DFT results

Crystal; Space group; Method; Seebeck coefficient along the most conductive principal axis at 900 K without doping [uV/K]; Intrinsic Seebeck coefficient along the second most conductive axis at 900 K [uV/K]; Undoped Seebeck coefficient along the third-best conducting direction at 900 K [uV/K]
InAl2Sb3; Cc; HSE06 + spin-orbit coupling; -309; -246; -155